compound & space group & case & theory & remark & result & measured \\
\hline
Ca$_{2}$Mn$_{2}$NP$_{2}$ & #12 & - & r2SCAN & - & largest spin moment within a sphere 2.78 μB & - \\
Br$_{6}$PuTh & #148 & - & r2SCAN+rVV10 & - & site moments (Th) 0.10 μB; site moments (Pu) 5.46 μB & - \\
BCo$_{4}$Hf & #191 & - & r2SCAN & - & mean Bader charge (Hf) 1.74 e; mean Bader charge (Co) -0.31 e; mean Bader charge (B) -0.48 e & - \\
Pt$_{2}$Se$_{4}$Te$_{2}$V & #12 & neutral antisite vanadium on the Te sublattice, 27-atom supercell & r2SCAN+D3(BJ) & - & density of states within about 0.4 eV of the Fermi level 0.396 states/eV per atom; spin polarisation near the Fermi level 47.27 %; net spin moment of the cell 7.29 μB; largest spin moment on one atom 2.059 μB & - \\
F$_{6}$Fr$_{2}$KRu & #225 & - & r2SCAN & - & nearest neighbours (Ru–F) 2.01 Å; nearest neighbours (K–F) 2.58 Å; nearest neighbours (Fr–F) 3.26 Å & - \\
Ag (111) grown on Cs$_{2}$PtC$_{2}$ (10$\bar{1}$0) & - & - & r2SCAN+rVV10 & this method failed a lab check: work of separation & work of separation 0.42 J/m² & - \\
LaMg6Cu2 & P4/mmm & - & r2SCAN & - & interband ε2 (3 eV) 5.3; interband ε2 (5 eV) 2.3 & - \\
Ba$_{2}$O$_{6}$PbSn & #12 & - & HSE06 & - & computed smallest direct gap 1.318 eV & - \\
K2Li2NpSe4 & C2/m & - & r2SCAN+rVV10 shifted to the HSE06 gap & - & computed onset above band gap 0.17 eV; onset of direct absorption at 10 per μm 3.01 eV; direct absorption at 589 nm 0.00 per μm; efficiency of an ideal solar cell 0.5 μm thick by direct absorption 12.2 % & - \\
Ba8In8O19 & Cm & - & r2SCAN & - & energy above hull 15 meV/atom; cohesive energy 4.84 eV/atom; density 6.34 g/cm³ & - \\
MgTa4Rh5 & P4/mmm & - & r2SCAN & - & permittivity at 633 nm (ε1) 1.9; permittivity at 633 nm (ε2) 27 & - \\
Cs2PbNb6Cl18 & R-3 & - & HSE06 & - & computed least direct gap 1.62 eV; computed band gap with spin-orbit coupling 1.55 eV; computed least direct gap with spin-orbit coupling 1.59 eV & - \\
N$_{3}$Sr$_{2}$V & #64 & - & r2SCAN & - & mean electron effective mass 0.79 m_e & - \\
MnAl & P4/mmm & (101) surface, 8.5 Å film & r2SCAN & doubtful: it includes the strain energy of another functional's geometry & surface energy 1.70 J/m2 & - \\
MoO3 & Pbcm & - & HSE06 & - & density 4.224 g/cm³; mean distance to the nearest neighbour 1.748 Å; lattice constant a 4.005 Å; lattice constant b 7.761 Å; lattice constant c 7.281 Å; mean distance from Mo to its 6 nearest neighbours 1.949 Å & MoO3 (molybdite, orthorhombic, Pnma): density = 4.692 g/cm³ (294 K) \\
CsSrHgF6 & Imma & - & r2SCAN & - & sizes of spin moments (with spin-orbit coupling, Hg) 0.32 μB & - \\
PdSb$_{2}$Y$_{6}$ & #189 & - & r2SCAN+rVV10 & metallic, and in good metals electrons carry most of the heat & bulk over shear modulus 1.77; longitudinal sound speed 4.44 km/s; transverse sound speed 2.52 km/s; mean sound speed 2.80 km/s; Debye temperature 277 K; minimum lattice thermal conductivity 0.58 W/(m K) & - \\
Au$_{2}$CdSc$_{4}$Tl & #123 & (1,1) superlattice & PBEsol & - & density of states within about 0.4 eV of the Fermi level 0.924 states/eV per atom & - \\
Ba$_{2}$Hf$_{3}$O$_{8}$ & #12 & - & r2SCAN+U, at the ground state's structure & - & estimated depth of Ce³⁺'s 5d level below the conduction band 0.45 eV & - \\
La5Pt5Au2 & C2/m & - & r2SCAN & - & electrons per atom (filled shells, Au 5d) 9.6; band centre from the Fermi level (filled shells, Au 5d) -5.06 eV & - \\
Na2SrIrO4 & I-4m2 & - & r2SCAN shifted to the HSE06 gap & - & refractive index at 589 nm (across c) 2.36; refractive index at 589 nm (along c) 1.83 & - \\
BaPd4In6 & I-42m & - & r2SCAN & - & nearest neighbours (Pd–In) 2.67 Å; nearest neighbours (Ba–Pd) 3.42 Å & - \\
Ga$_{2}$MoO$_{10}$Se$_{2}$ & #62 & - & r2SCAN & - & mean on site force constant (Ga) 266 N/m; mean on site force constant (Mo) 868 N/m; mean on site force constant (Se) 525 N/m; mean on site force constant (O) 257 N/m & - \\
β-Li$_{3}$O$_{4}$Ta & - & Mn$_{\mathrm{Li}}$ center, Wyckoff site 8f, x = 0.18, y = 0.38, z = 0.36, optimal growth conditions for forming this defect & r2SCAN with HSE06 band edges & - & formation energy with Fermi level at valence band top (charge +3) -8.76 eV; formation energy with Fermi level at valence band top (charge +2) -6.57 eV; formation energy with Fermi level at valence band top (charge +1) -3.59 eV; formation energy with Fermi level at valence band top (charge 0) 1.41 eV; formation energy with Fermi level at valence band top (charge -1) 6.94 eV; formation energy with Fermi level at valence band top (charge -2) 12.87 eV & - \\